compound, space group, functional, unit cell volume (Z = 2) [Å³]
TiZn2Si, C2/m, r²SCAN, 112.1